Computed values

| crystal | space group | theory | result |
|---|---|---|---|
| NaVOF3 | C2/m | PBE+U | cell volume (48 atoms) 653.8 Å³ |
| Pb2CaMoO6 | Fm-3m | PET-MAD-S 1.6 (machine-learned potential) | unit cell volume (Z = 4) 566.9 Å³ |
| In3GaSe4 | I-42m | PBEsol | unit cell volume 408.7 Å³; number of formula units Z 2; volume per atom 25.54 Å³ |
| InGa4S7 | Pmn21 | r2SCAN+rVV10 | unit cell volume (Z = 2) 561.8 Å³ |
| SiGe | Pmma | PET-MAD-S 1.6 (machine-learned potential) | unit cell volume 85.58 Å³; number of atoms in the cell 4 |
| hafnium indium carbide (Hf2InC) | R-3m | r²SCAN | conventional cell volume (hexagonal axes, Z = 3) 210.8 Å³ |
| Sc2Ge2Se2S3 | P3m1 | rVV10 | cell volume 203.1 Å³; number of formula units Z 1 |
| WHfS3Se | P3m1 | r2SCAN+rVV10 | cell volume V 124.3 Å³; number of formula units Z 1 |
| GaAl4N5 | R3m | r²SCAN | unit cell volume (hexagonal axes) 318.4 Å³; number of formula units Z 3 |
| IrAgCuAl | F-43m | HISS | unit cell volume (16 atoms) 223.0 Å³; volume per atom 13.94 Å³ |
| Mg3GeO4 | Cm | rev-vdW-DF2 | unit cell volume 173.8 Å³; number of formula units Z 2; volume per atom 10.86 Å³ |
| YHfSb | P4/nmm | r²SCAN | unit-cell volume (6 atoms) 150.1 Å³; volume per atom 25.02 Å³ |